Task: estimate the r²SCAN result for PdNi3TiZr2As4 (space group Pm, no. 6).
Answer: single-crystal elastic constant C46 -0.4 GPa